Task: estimate the r2SCAN meta-GGA result for CsNa2CuO2 (I4/mmm).
Answer: unit-cell volume 211.7 Å³, number of formula units Z 2 and volume per atom 17.64 Å³

Q: What does r2SCAN meta-GGA give for VW3O8 (Pmmm, #47)?
A: The unit-cell volume (Z = 2) is 260.5 Å³ and the volume per atom is 10.85 Å³.

Task: estimate the GGA-PBE result for Ge2ZrTiO6 (Fm-3m, #225).
Answer: unit-cell volume (40 atoms) 513.0 Å³ and volume per atom 12.82 Å³

Task: estimate the r2SCAN meta-GGA result for Cd2MnS3 (Cm, #8).
Answer: unit-cell volume 578.2 Å³ and number of atoms in the cell 24

Q: What does AM05 give for Cs2AgCuTe2 (P-6m2, #187)?
A: The unit-cell volume is 207.5 Å³, the number of atoms in the cell is 6 and the volume per atom is 34.58 Å³.

Task: estimate the vdW-DF-cx result for CdCl2 (R-3m, #166).
Answer: unit-cell volume (hexagonal axes) 225.7 Å³ and number of atoms in the cell 9

Q: What does r2SCAN meta-GGA give for GdNiSi2 (Cmcm, #63)?
A: The unit-cell volume (Z = 4) is 262.1 Å³.

Task: estimate the r2SCAN meta-GGA result for Er2NiH6 (I4/mmm, #139).
Answer: unit-cell volume (Z = 2) 150.5 Å³ and volume per atom 8.360 Å³

Task: estimate the MACE-MPA-0 (machine-learned potential) result for BaAu3Ga (I4mm).
Answer: unit-cell volume 244.3 Å³ and number of formula units Z 2

Task: estimate the DFT-LDA result for B2 HfRu (Pm-3m, #221).
Answer: unit-cell volume 32.20 Å³ and number of atoms in the cell 2

Task: estimate the r2SCAN meta-GGA result for Sr3RhSn3 (C2/m, #12).
Answer: unit-cell volume (Z = 4) 850.6 Å³

Task: estimate the r2SCAN meta-GGA result for cubic CaMn7O12 (remark: not the ground state).
Answer: unit-cell volume 399.5 Å³, number of atoms in the cell 40 and volume per atom 9.988 Å³

Task: estimate the PET-OMAD-S (machine-learned potential) result for Ga3AsSb2 (I-4m2, #119).
Answer: unit-cell volume (Z = 2) 318.0 Å³ and volume per atom 26.50 Å³

Task: estimate the r²SCAN+rVV10 result for (ClOF3)(ClF3) (P212121, #19).
Answer: unit-cell volume (36 atoms) 541.4 Å³

Task: estimate the r2SCAN meta-GGA result for 8H-SiC.
Answer: unit-cell volume (16 atoms) 165.2 Å³

Task: estimate the r2SCAN meta-GGA result for MoAuAl2 (P4/mmm).
Answer: unit-cell volume (4 atoms) 60.92 Å³

Q: What does PET-MAD-S 1.6 (machine-learned potential) give for BaW2O6 (C2/m, #12)?
A: The unit-cell volume (Z = 2) is 272.7 Å³.

Task: estimate the PBE+D3(BJ) result for WMoSe2Te2 (P3m1, #156).
Answer: unit-cell volume 131.2 Å³, number of atoms in the cell 6 and volume per atom 21.87 Å³

Task: estimate the DFT-LDA result for CaMgSn2O6 (R3, #146).
Answer: unit-cell volume (hexagonal axes, 30 atoms) 358.3 Å³

Task: estimate the HSE06 hybrid DFT result for HfTiIr6 (Fm-3m, #225).
Answer: unit-cell volume (32 atoms) 468.9 Å³ and volume per atom 14.65 Å³

Task: estimate the r²SCAN+rVV10 result for CdAu2SnTe2Se2 (C2, #5).
Answer: unit-cell volume (16 atoms) 465.9 Å³ and volume per atom 29.12 Å³

Task: estimate the r2SCAN meta-GGA result for CaAu3Sn2 (C2/m, #12).
Answer: unit-cell volume (Z = 4) 530.6 Å³ and volume per atom 22.11 Å³

Q: What does HSEsol give for CdSn4S2Te3 (I4/mmm, #139)?
A: The unit-cell volume is 552.4 Å³, the number of atoms in the cell is 20 and the volume per atom is 27.62 Å³.

Task: estimate the PET-OMat-S (machine-learned potential) result for FePtPd2Ni4 (Pmm2, #25).
Answer: unit-cell volume 102.0 Å³ and number of atoms in the cell 8